{"compound": "CaPd3Ge", "space_group": "P4mm", "method": "DFT (r2SCAN)", "remark": "metallic, and in good metals electrons carry most of the heat", "electronic thermal conductivity by Wiedemann Franz at 300 K [W/(m K)]": 76, "bulk over shear modulus": 2.81, "longitudinal sound speed [km/s]": 4.52, "transverse sound speed [km/s]": 2.22, "mean sound speed [km/s]": 2.49, "Debye temperature [K]": 280, "minimum lattice thermal conductivity [W/(m K)]": 0.71}
{"compound": "Ti4GeSi7", "space_group": "P-1", "method": "DFT (r2SCAN)", "remark": "metallic, and in good metals electrons carry most of the heat", "electronic thermal conductivity by Wiedemann Franz at 300 K (PBEsol) [W/(m K)]": 39, "bulk over shear modulus": 1.20, "longitudinal sound speed [km/s]": 7.95, "transverse sound speed [km/s]": 5.00, "mean sound speed [km/s]": 5.50, "Debye temperature [K]": 673, "minimum lattice thermal conductivity [W/(m K)]": 1.7}